Computed values

Task: estimate the PET-OMAD-S (machine-learned potential) result for NiZrSi2 [P4/nmm].
Answer: lowest optical phonon at the zone centre (negative if imaginary) 150.8 cm⁻¹, mean linear thermal expansion coefficient at 300 K 10.80 10⁻⁶/K, mean Grüneisen parameter at 300 K 1.784, heat capacity at constant pressure at 300 K 89.96 J/(mol K) and entropy at 298.15 K 98.08 J/(mol K)

Q: What does DFT (PBEsol) give for Zr3Au [P4/mmm]?
A: The lowest optical phonon at the zone centre (negative if imaginary) is 82.63 cm⁻¹, the mean linear thermal expansion coefficient at 300 K is 8.824 10⁻⁶/K, the mean Grüneisen parameter at 300 K is 1.622, the heat capacity at constant pressure at 300 K is 99.72 J/(mol K) and the entropy at 298.15 K is 164.56 J/(mol K).

Q: What does DFT (PBEsol) give for Cd2MgSTe2 [I-4m2]?
A: The lowest optical phonon at the zone centre (negative if imaginary) is 37.83 cm⁻¹, the mean linear thermal expansion coefficient at 300 K is 4.305 10⁻⁶/K, the mean Grüneisen parameter at 300 K is 0.449, the heat capacity at constant pressure at 300 K is 142.50 J/(mol K) and the entropy at 298.15 K is 247.44 J/(mol K).

Q: What does DFT (PBEsol) give for ordered Sn0.25Ge0.75O2 [Cmmm]?
A: The lowest optical phonon at the zone centre (negative if imaginary) is 129.0 cm⁻¹, the mean linear thermal expansion coefficient at 300 K is 5.364 10⁻⁶/K, the mean Grüneisen parameter at 300 K is 1.158, the heat capacity at constant pressure at 300 K is 53.85 J/(mol K) and the entropy at 298.15 K is 46.14 J/(mol K).

Q: What does DFT (r2SCAN) give for GaAgMg2Te4 [I-42m]?
A: The lowest optical phonon at the zone centre (negative if imaginary) is 40.07 cm⁻¹, the mean linear thermal expansion coefficient at 300 K is 6.944 10⁻⁶/K, the mean Grüneisen parameter at 300 K is 0.703, the heat capacity at constant pressure at 300 K is 191.12 J/(mol K) and the entropy at 298.15 K is 331.68 J/(mol K).

Q: What does DFT (PBEsol) give for YN [P63/mmc]?
A: The lowest optical phonon at the zone centre (negative if imaginary) is 119.5 cm⁻¹, the mean linear thermal expansion coefficient at 300 K is 6.184 10⁻⁶/K, the thermal expansion coefficient across the c axis at 300 K is 4.626 10⁻⁶/K, the thermal expansion coefficient along the c axis at 300 K is 9.298 10⁻⁶/K, the mean Grüneisen parameter at 300 K is 1.270 and the heat capacity at constant pressure at 300 K is 41.02 J/(mol K).
When YN (Fm-3m) is measured, the heat capacity is 39.3 J/(mol K) (298 K).

Q: What does PET-OMAD-S (machine-learned potential) give for BiCdLi [F-43m]?
A: The lowest optical phonon at the zone centre (negative if imaginary) is 111.2 cm⁻¹, the mean linear thermal expansion coefficient at 300 K is 13.80 10⁻⁶/K, the mean Grüneisen parameter at 300 K is 1.006, the heat capacity at constant pressure at 300 K is 72.75 J/(mol K) and the entropy at 298.15 K is 132.54 J/(mol K).

Task: estimate the DFT (PBEsol) result for Nb3Au [P4/mmm].
Answer: lowest optical phonon at the zone centre (negative if imaginary) 117.0 cm⁻¹, mean linear thermal expansion coefficient at 300 K 7.837 10⁻⁶/K, mean Grüneisen parameter at 300 K 1.926, heat capacity at constant pressure at 300 K 99.04 J/(mol K) and entropy at 298.15 K 148.48 J/(mol K)

Q: What does DFT (r2SCAN) give for Ti2Ga [P63/mmc]?
A: The lowest optical phonon at the zone centre (negative if imaginary) is 118.4 cm⁻¹, the mean linear thermal expansion coefficient at 300 K is 9.238 10⁻⁶/K, the mean Grüneisen parameter at 300 K is 1.451, the heat capacity at constant pressure at 300 K is 72.09 J/(mol K) and the entropy at 298.15 K is 88.35 J/(mol K).

Q: What does DFT (PBEsol) give for InPSSe3 [P1]?
A: The lowest optical phonon at the zone centre (negative if imaginary) is 49.95 cm⁻¹, the mean electronic relative permittivity is 7.591, the mean linear thermal expansion coefficient at 300 K is 15.78 10⁻⁶/K, the mean Grüneisen parameter at 300 K is 0.664, the heat capacity at constant pressure at 300 K is 137.70 J/(mol K) and the entropy at 298.15 K is 219.54 J/(mol K).

Task: estimate the DFT (PBEsol) result for Cu2LiSi [Fm-3m].
Answer: lowest optical phonon at the zone centre (negative if imaginary) 139.4 cm⁻¹, mean linear thermal expansion coefficient at 300 K 17.55 10⁻⁶/K, mean Grüneisen parameter at 300 K 1.969, heat capacity at constant pressure at 300 K 90.12 J/(mol K) and entropy at 298.15 K 107.96 J/(mol K)

Q: What does PET-OMAD-S (machine-learned potential) give for SrBa2SeO6 [Fm-3m]?
A: The lowest optical phonon at the zone centre (negative if imaginary) is 54.54 cm⁻¹, the mean linear thermal expansion coefficient at 300 K is 11.46 10⁻⁶/K, the mean Grüneisen parameter at 300 K is 1.676, the heat capacity at constant pressure at 300 K is 205.5 J/(mol K) and the entropy at 298.15 K is 249.8 J/(mol K).